Simulation summary

Fe2NBr2 (space group I4/mmm) by r2SCAN+rVV10 -> total spin moment 0.00 μB per formula unit
RbMnP (space group P4/nmm, tetragonal) by DFT-LDA (remark: other calculations of this phase find no net moment) -> magnetic moment 1.70 μB per formula unit
Fe4GeAs3 (space group Pm) by r2SCAN meta-GGA -> magnetic moment 0.00 μB per formula unit
MnAl3 (space group P42/mnm) by r2SCAN meta-GGA -> total spin moment 0.00 μB/formula unit
Ag3TaSe4 (space group P-43m) by r2SCAN+rVV10 -> magnetic moment per formula unit 0.00 μB
Th2InH4 (space group I4/mcm, tetragonal) by r2SCAN meta-GGA -> magnetic moment 0.00 μB/formula unit
In2Si2O7 (space group C2/m) by DFT (PBE) -> magnetic moment per formula unit 0.00 μB
RbOsF6 (space group R-3m, rhombohedral) by vdW-DF2 (remark: other calculations of this phase find no net moment) -> net moment per formula unit 3.00 μB
LiY2OsO6 (space group P21/c, monoclinic) by HSE06 hybrid DFT (remark: other calculations of this phase find no net moment) -> total spin moment per formula unit 3.0 μB
Sc2Zr3MoN6 (space group Cmmm) by DFT (PBEsol) -> magnetic moment per formula unit 0.00 μB
UPd2Sn3 (space group P6/mmm, hexagonal) by LDA+SOC (remark: not the ground state) -> total magnetic moment 2.21 μB/formula unit
Co4PtPd3 (space group R3m, rhombohedral) by r2SCAN meta-GGA (remark: another spin order may be lower) -> net magnetic moment 8.85 μB/formula unit